DFT results

crystal & symmetry & system & theory & energy of adsorption of CO at a metal or metalloid ion site [eV] \\
\hline
SrCaLaBiO6 & Pc & (010) surface & DFT-r2SCAN & -0.35 \\